First-principles data

ordered Sc0.5In0.25Ga0.25N (space group P2/m), ε_biax = +2.4% in the (001) plane, all other strains zero by DD-r²SCANH → calculated band gap 2.58 eV
bismuth oxytelluride (space group I4/mmm), biaxially strained by +1.6% in the (110) plane by HSE06 → lowest optical phonon at the zone centre (negative if imaginary) -29.60 cm⁻¹
SiC1.5 glass (density 2.815 g/cm³) by r²SCAN+rVV10 (remark: a learned potential made the glass; this method failed its lab check; its conductivities tend to be low) → Allen-Feldman thermal conductivity at 300 K 1.36 W/(m K), thermal diffusivity at 300 K 0.636 mm²/s
Ni3In4Sn (space group P4mm), +2.25% uniaxial strain along [110], other dimensions held by r2SCAN → calculated band gap 0.00 eV
BaHCl2 (space group P2/m) by PBEsol → static dielectric constant 8.3
Ni2BiTe (space group Pbcm) by r2SCAN → mean Bader basin volume (Ni) 13.0 Å³, mean Bader basin volume (Bi) 24.6 Å³, mean Bader basin volume (Te) 24.2 Å³
manganese(II) tellurite (space group Pnma), calculated at 300 K by r²SCAN+U → cubic forces at classical thermal displacements percent of harmonic 16, four phonon percent of heat carrying phonons scattering 9, tunnelling percent of conductivity 19
AlZn3 (space group R-3m), biaxially strained by +3% in the (0001) plane by PBEsol (remark: doubtful) → mean Fermi velocity 14.14 10⁵ m/s
BaSrCa2Se8 (space group P422) by HSE06 → calculated smallest direct gap 2.119 eV, hole mass (harmonic mean over directions) 0.419 m_e
Y2TiNb3Ge4 (space group C222) by PET-OMat-S (machine-learned potential) → lowest optical phonon at the zone centre (negative if imaginary) 103.8 cm⁻¹
ordered Cs1.5K0.5Po (space group P-4m2) by r²SCAN+rVV10 shifted to the HSE06 gap → calculated onset above band gap 0.48 eV, onset of direct absorption at 10 per μm 3.14 eV, direct absorption at 589 nm 0.00 per μm, efficiency of an ideal solar cell 0.5 μm thick by direct absorption 9.4 %
CsRbScInO4 (space group P2/m) by r²SCAN+D3(BJ) → mean electron effective mass 0.57 m_e
NaLuSe2 (space group R-3m), (11-20) surface, 10.0 Å film by TM → calculated band gap 1.77 eV
stannite Cu2HgGeS4 (space group I-42m) by r2SCAN → formation energy -0.38 eV/atom
film of Pd(111) (Fm-3m) on Ca2PI(10-14) (R-3m), lattice match 4 by r²SCAN+rVV10 (remark: this method failed a lab check: work of separation) → work of separation 1.95 J/m²
BaMgOPo (space group P63mc), biaxially strained by +2% in the (0001) plane by r²SCAN+D4 → volume 29.0 Å³/atom
ordered CaMg0.5Hg0.5Sb2 (space group I-4m2) by HSE06 (remark: doubtful: the k-mesh, or the interpolation on it, may be too coarse) → density of states within about 0.2 eV of the Fermi level 0.095 states/eV per atom
Li3AtCl2 (space group Imm2) by r2SCAN → field gradient Vzz (At) -17.5 ×10²¹ V/m², field gradient's asymmetry (At) 0.99, field gradient Vzz (Cl) -1.46 ×10²¹ V/m², field gradient's asymmetry (Cl) 0.86, quadrupole coupling size (Cl) 2.88 MHz, highest NQR line (Cl) 1.61 MHz
δ-gallium monoselenide (space group P63mc), neutral Ga vacancy, Ga-rich limit by r²SCAN+rVV10 → formation energy 2.66 eV
anatase titanium(IV) oxide, N-for-O substitution neighboring a F-for-O substitution by r2SCAN (remark: F_O–N_O(+8) may not be converged) → metastable transition level above valence band (+8/+7) 0.37 eV
Zn3BeTe4 (space group I-42m), hole transport by r²SCAN + SOC → Seebeck coefficient at 300 K (doping 1e+18 per cm³) 450 μV/K, Seebeck coefficient at 300 K (doping 1e+19 per cm³) 259 μV/K, Seebeck coefficient at 300 K (doping 1e+20 per cm³) 99 μV/K, Seebeck coefficient at 300 K (doping 1e+21 per cm³) 29 μV/K
Cr2Ni9Ir (space group P-1) by r2SCAN → states at the Fermi level per eV per atom of its element (Cr 3d) 1.12, states at the Fermi level per eV per atom of its element (Ni 3d) 1.11, states at the Fermi level per eV per atom of its element (Ir 5d) 0.94
C10H5IO3 (space group P-1) by r²SCAN+rVV10 shifted to the HSE06 gap → onset of direct absorption at 1 per μm 3.14 eV, calculated onset above band gap 0.04 eV, onset of direct absorption at 10 per μm 3.14 eV, direct absorption at 589 nm 0.00 per μm, efficiency of an ideal solar cell 0.5 μm thick by direct absorption 3.1 %
Cu(100)/WSi2N4 monolayer by r²SCAN+rVV10 → unrelaxed work of separation 0.495 J/m², spacing 2.885 Å, work function of the contact 4.598 eV, change of vacuum level on adding the sheet -1.050 eV
AlGa3Se4Te2 (space group Cm) by PET-MAD-S 1.6+D3(BJ) (machine-learned potential) → formation energy -0.64 eV/atom
ScAgPtZn (space group F-43m) by PET-OMat-S (machine-learned potential) → lowest optical phonon at the zone centre (negative if imaginary) 77.70 cm⁻¹
MgHfCo2 (space group P4/mmm) by r2SCAN → interband ε2 (0.5 eV) 46, interband ε2 (0.75 eV) 41, interband ε2 (1 eV) 38, interband ε2 (1.25 eV) 32, interband ε2 (1.5 eV) 27, interband ε2 (2 eV) 21
CdIrF6 (space group R-3) by r2SCAN → bulk modulus 29 GPa
ordered SnSe0.5S1.5 (space group Pmn21) by r²SCAN+rVV10 → elastic constant (C11) 127 GPa, elastic constant (C12) 34.0 GPa, elastic constant (C13) 10.6 GPa, elastic constant (C22) 128 GPa, elastic constant (C23) 10.7 GPa, elastic constant (C33) 27.9 GPa
film of FeAl3Si2(001) (Pbcn) on SrSnO3(101) (Pnma), lattice match 2 by r²SCAN+rVV10 (remark: this method failed a lab check: work of separation) → work of separation 3.23 J/m²
AcH2I3 (space group C2/m) by r²SCAN+rVV10 → formation energy -1.11 eV/atom
TaSi5CGe5 (space group P3m1) by rSCAN (remark: doubtful: it includes the strain energy of another functional's geometry) → formation energy 0.41 eV/atom